r2SCAN run on orthorhombic GdWN3 in Pna21 finished: unit cell volume (Z = 4) = 244.8 Å³, volume per atom = 12.24 Å³
r2SCAN run on tetragonal CsAuBr3 perovskite in I4/mmm finished: unit cell volume = 698.6 Å³, number of atoms in the cell = 20, volume per atom = 34.93 Å³
r2SCAN+rVV10 run on triclinic Hf7ZrO16 in P1 finished: unit cell volume = 265.7 Å³, number of formula units Z = 1
PBEsol run on tetragonal Rh4Fe in I4/mmm finished: unit cell volume = 130.7 Å³, number of atoms in the cell = 10
SevenNet-l3i5 (machine-learned potential) run on cubic Mg3MnO4 in Pm-3m finished: unit cell volume = 81.61 Å³, number of atoms in the cell = 8
optPBE-vdW run on monoclinic In5GaAs2Sb4 in Cm finished: unit cell volume = 803.2 Å³, number of formula units Z = 2
PBEsol run on monoclinic Pd4In3Sn2 in C2/m finished: unit cell volume (Z = 2) = 351.5 Å³, volume per atom = 19.53 Å³
PBE+D3(BJ) run on Sb6STe8 in C2/m finished: unit cell volume (30 atoms) = 916.5 Å³, volume per atom = 30.55 Å³
PBEsol run on monoclinic cadmium metasilicate finished: unit cell volume = 762.6 Å³, number of atoms in the cell = 60, volume per atom = 12.71 Å³
rev-vdW-DF2 run on trigonal Al3B3N4P2 in P3m1 finished: unit cell volume (Z = 1) = 127.5 Å³
HSE06 run on beta-Fe2Ge (remark: doubtful) finished: unit cell volume (6 atoms) = 81.22 Å³
r2SCAN run on LaCoGe in P4/nmm finished: unit cell volume = 125.8 Å³, number of formula units Z = 2
r2SCAN+rVV10 run on tetragonal BaAg2(O2)Br2 in I4/mmm finished: unit cell volume (14 atoms) = 290.5 Å³, volume per atom = 20.75 Å³
CHGNet 0.3.0 (machine-learned potential) run on rhombohedral TaNb3Co8 in R3m finished: unit cell volume (hexagonal axes) = 459.9 Å³, number of atoms in the cell = 36
r2SCAN+U run on triclinic CrZrOF5 in P1 finished: unit cell volume = 117.4 Å³, number of formula units Z = 1
MACE-MPA-0 (machine-learned potential) run on orthorhombic Ag3CuAl8 in C222 finished: unit cell volume (24 atoms) = 412.2 Å³, volume per atom = 17.18 Å³
PET-OMat-S+D3(BJ) (machine-learned potential) run on rhombohedral Y2ScGaN4 in R3m finished: unit cell volume (hexagonal axes) = 296.3 Å³, number of formula units Z = 3
MACE-MPA-0 (machine-learned potential) run on orthorhombic Ta3W2C5 in Immm finished: unit cell volume (20 atoms) = 218.2 Å³
PBE+U run on rhombohedral Li4Co3WO8 in R-3m finished: unit cell volume (hexagonal axes, Z = 3) = 463.2 Å³
PBEsol run on HfNiSi2 in P4/mmm finished: unit cell volume (Z = 1) = 55.86 Å³
r2SCAN run on tetragonal MoTc2Ge in P42/mmc finished: unit cell volume (Z = 2) = 115.8 Å³
PBEsol run on FeSi-type RuSi in P213 finished: unit cell volume (8 atoms) = 103.2 Å³
r2SCAN+rVV10 run on PdZrTe2 in P3m1 finished: unit cell volume = 112.0 Å³, number of formula units Z = 1
PET-MAD-S 1.6 (machine-learned potential) run on GaAl6PAs6 in Imm2 finished: unit cell volume (Z = 2) = 631.5 Å³
r2SCAN run on tetragonal Na4CdTl3 in P-4m2 finished: unit cell volume = 203.9 Å³, number of formula units Z = 1
PET-OMat-S (machine-learned potential) run on CsNaLi2Te2 in P4mm finished: unit cell volume = 199.4 Å³, number of formula units Z = 1
PBE+D3 run on alpha-Li2IrO3 in C2/m finished: unit cell volume (24 atoms) = 213.8 Å³
MACE-MPA-0 (machine-learned potential) run on Ba2AgO6I in Fm-3m finished: unit cell volume = 636.2 Å³, number of formula units Z = 4
PBEsol run on monoclinic Li3CuAgO4 in Cm finished: unit cell volume = 187.8 Å³, number of formula units Z = 2
PBEsol run on orthorhombic Y2GaAu in Amm2 finished: unit cell volume = 184.4 Å³, number of formula units Z = 2
rVV10 run on triclinic C10H6Te2 in P-1 (remark: doubtful: the cell isn't fully relaxed) finished: unit cell volume = 453.1 Å³, number of atoms in the cell = 36
r2SCAN run on Lu3InO6 in R-3 finished: unit cell volume (hexagonal axes, 60 atoms) = 831.8 Å³